ordered Ge0.625Si0.375 (space group R3m) was studied in GFN1-xTB (tight binding), where its unit cell volume (hexagonal axes) equals 1121 Å³ and its number of atoms in the cell equals 48.
B3 ZnO was studied in LDA+U, where its unit cell volume equals 85.88 Å³ and its number of formula units Z equals 4.
Within LDA, Zn3GeO4 (space group R3m) is found to have a unit cell volume (hexagonal axes, 24 atoms) of 285.5 Å³.
Within r2SCAN, Heusler MnCo2Ge is found to have a unit cell volume (Z = 4) of 183.9 Å³.
CsK (space group Pm-3m) was studied in WC (remark: doubtful: the pseudopotential, basis or grid may have caused an error), where its unit cell volume equals 145.3 Å³ and its number of formula units Z equals 1.
ZrPdSn (space group F-43m) was studied in r2SCAN, where its unit cell volume equals 256.9 Å³ and its number of formula units Z equals 4.
ZrTe2 (space group C2/m) was studied in MACE-MPA-0 (machine-learned potential), where its unit cell volume (Z = 4) equals 318.9 Å³ and its volume per atom equals 26.58 Å³.
Sc2BeB5 (space group R-3m) was studied in PBE, where its unit cell volume (hexagonal axes) equals 442.1 Å³, its number of atoms in the cell equals 48 and its volume per atom equals 9.210 Å³.
AgMnCrTe4 (space group Imma) was studied in PBE, where its unit cell volume (Z = 4) equals 765.0 Å³.
WRu3 (space group Imm2) was studied in r2SCAN, where its unit cell volume (8 atoms) equals 113.1 Å³.
Within r2SCAN, LaYOs2Ge2Si4 (space group Amm2) is found to have a unit cell volume of 367.5 Å³ and a number of formula units Z of 2.
Within HSE06, W3Pt6CoCu2 (space group Cmmm) is found to have a unit cell volume of 346.2 Å³, a number of atoms in the cell of 24 and a volume per atom of 14.42 Å³.
HfZr3S8 (space group P4/mmm) was studied in MACE-MPA-0 (machine-learned potential), where its unit cell volume equals 244.8 Å³ and its number of atoms in the cell equals 12.
Sr16ThHf15O48 (space group P-1) was studied in r2SCAN0, where its unit cell volume (Z = 1) equals 1096 Å³.
PbSnS3 (space group R3m) was studied in r2SCAN+rVV10, where its unit cell volume (hexagonal axes, Z = 3) equals 374.7 Å³.
Within LDA, CaF2 (space group Pnnm) is found to have a unit cell volume of 89.05 Å³ and a number of atoms in the cell of 6.
Hf2PtS4Se2 (space group P3m1) was studied in rev-vdW-DF2, where its unit cell volume (Z = 1) equals 198.8 Å³.
Within EAM (force field), L12 Pt3Ni (space group Pm-3m) is found to have a unit cell volume of 55.49 Å³ and a number of atoms in the cell of 4.
Within MACE-MPA-0+D3(BJ) (machine-learned potential), BaZrAs2O8 (space group P-3) is found to have a unit cell volume (Z = 1) of 188.9 Å³.
Nb2Ti6Si7Ge (space group Pmmm) was studied in r2SCAN, where its unit cell volume equals 240.2 Å³ and its number of atoms in the cell equals 16.
Within r2SCAN+U, Sr2NiPoO6 (space group C2/m) is found to have a unit cell volume (20 atoms) of 264.2 Å³.
Within r2SCAN, CaSn2S3 (space group P-3m1) is found to have a unit cell volume (6 atoms) of 146.6 Å³.
GaSiCN (space group P3m1) was studied in r2SCAN, where its unit cell volume equals 43.13 Å³ and its number of atoms in the cell equals 4.
Within SevenNet-l3i5 (machine-learned potential), Li2BaSrAs2 (space group P-3m1) is found to have a unit cell volume of 155.1 Å³, a number of formula units Z of 1 and a volume per atom of 25.86 Å³.
Within SevenNet-l3i5 (machine-learned potential), GaPbIO6 (space group P312) is found to have a unit cell volume (Z = 1) of 129.4 Å³.
Within r2SCAN, TiTa2NbO8 (space group Cmmm) is found to have a unit cell volume (24 atoms) of 275.7 Å³ and a volume per atom of 11.49 Å³.
Within r2SCAN, Ca5Sn3O (space group I4/mcm) is found to have a unit cell volume (36 atoms) of 1012 Å³.
Within revTPSS, Y2VAsO8 (space group I-4m2) is found to have a unit cell volume of 322.6 Å³ and a number of atoms in the cell of 24.
orthorhombic tridymite (SiO2) (space group C2221) was studied in PBE+D3(BJ), where its unit cell volume (24 atoms) equals 351.0 Å³.
NiFe (space group Pm-3m) was studied in PBEsol, where its unit cell volume equals 22.11 Å³, its number of formula units Z equals 1 and its volume per atom equals 11.05 Å³.
Within PBEsol+D3, In3GaTe4 (space group P3m1) is found to have a unit cell volume of 264.3 Å³, a number of formula units Z of 1 and a volume per atom of 33.03 Å³.
Within OFR2, cementite-type Pd3Si is found to have a unit cell volume (Z = 4) of 229.0 Å³.